Computed values

[r²SCAN+U] Gd7ScMo6O30 in R-3, No. 148, temperature: 300: r2SCAN+U BTE 4ph share of heat-carrying phonon scattering at T = 300 K = 11.8 %, MFP above which phonons contribute half of κ_L at 300 K from the Boltzmann transport equation with r²SCAN+U = 9.2 nm
[r²SCAN+U] Cu3MgFe2O8 in C2/m, temperature: 300, grain: 20: r2SCAN+U BTE 4ph share of heat-carrying phonon scattering at T = 300 K = 3.2 %, MFP above which phonons contribute half of κ_L at 300 K from the Boltzmann transport equation with r²SCAN+U = 87.1 nm